Simulation summary

Within GGA-PBEsol, GaAl2PSb2 (Cm) is found to have a lowest ω<sub>opt</sub>(Γ) (< 0 if imaginary) of 59.08 cm⁻¹, a mean phonon thermal conductivity κ<sub>ph</sub> at a temperature of 300 K of 21.11 W m-1 K-1 and an average κ<sub>L</sub> at 300 K (isotopically pure) of 21.51 W m-1 K-1.
CaC2-type BaO<sub>2</sub> (under biaxial strain of +1.2% in the (001) plane) was studied in GGA-PBEsol, where its lowest ω<sub>opt</sub>(Γ) (< 0 if imaginary) equals 132.4 cm⁻¹.
Within revPBE, MgZnO<sub>2</sub> (P3m1) is found to have a lowest ω<sub>opt</sub>(Γ) (< 0 if imaginary) of 132.8 cm⁻¹.
K2WO4 (C2/m) was studied in PET-OMAD-S (machine-learned potential), where its lowest ω<sub>opt</sub>(Γ) (< 0 if imaginary) equals 20.94 cm⁻¹.
Within GGA-PBEsol, Hf<sub>2</sub>TaC<sub>2</sub>N (P3m1) is found to have a lowest ω<sub>opt</sub>(Γ) (< 0 if imaginary) of 93.93 cm⁻¹, a phonon contribution to the basal-plane electrical resistivity at 300 K of 28.07 μΩ·cm, a ρ<sub>c</sub> (phonon-limited, 300 K) of 30.86 μΩ·cm, a dimensionless electron–phonon coupling λ<sub>el</sub>-ph of 0.730 and a conduction-electron mean free path at 300 K of 4.407 nm.
HfTiSi4 (Amm2) was studied in PET-OMAD-S (machine-learned potential), where its lowest ω<sub>opt</sub>(Γ) (< 0 if imaginary) equals 152.3 cm⁻¹.
half-Heusler LuPtSb was studied in DFT-LDA, where its lowest ω<sub>opt</sub>(Γ) (< 0 if imaginary) equals 144.7 cm⁻¹.
Within PET-OMAD-S (machine-learned potential), WTeO<sub>6</sub> (P4mm) is found to have a lowest ω<sub>opt</sub>(Γ) (< 0 if imaginary) of -146.3 cm⁻¹.
NaTlO<sub>2</sub> (R-3m) (under biaxial strain of -2% in the (0001) plane) was studied in GGA-PBEsol, where its lowest ω<sub>opt</sub>(Γ) (< 0 if imaginary) equals 137.9 cm⁻¹, its mean phonon thermal conductivity κ<sub>ph</sub> at a temperature of 300 K equals 6.423 W m-1 K-1, its lattice thermal conductivity perpendicular to the c axis at 300 K equals 7.444 W m-1 K-1, its phonon thermal conductivity along the c-axis at 300 K equals 4.383 W m-1 K-1 and its average κ<sub>L</sub> at 300 K (isotopically pure) equals 6.433 W m-1 K-1.
Within DFT-LDA, RhCuAl (F-43m) is found to have a lowest ω<sub>opt</sub>(Γ) (< 0 if imaginary) of 204.9 cm⁻¹.
Within PET-OMat-S (machine-learned potential), NbTa2C3 (I4/mmm) is found to have a lowest ω<sub>opt</sub>(Γ) (< 0 if imaginary) of 127.3 cm⁻¹.
Sn<sub>3</sub>Si<sub>5</sub> (P-4m2) was studied in DFT-LDA, where its lowest ω<sub>opt</sub>(Γ) (< 0 if imaginary) equals 60.48 cm⁻¹.